Calculated properties

[r²SCAN+rVV10] R-3m Bi2Te2S(0001) on Pmn21 Cu2HgSiS4(010): ideal work of separation (W_sep) = 0.27 J m-2, shortest interfacial contact distance = 3.49 Å, interface dipole = -0.07 eV
[r²SCAN+DMFT at 600 K with a fixed double counting] Ni₄Co₃ (Immm, #71): share of the density of states projected onto magnetic ions at the poorer gap edge in dynamical mean-field theory (0 if there is no gap or a wide band sets it) = 0.00 %